Computed values

CuAlSSe (Cc), P1 order with 67% unlike pairs; SevenNet-l3i5+D3(BJ) (machine-learned potential); energy relative to the I212121 order -4.611 meV/atom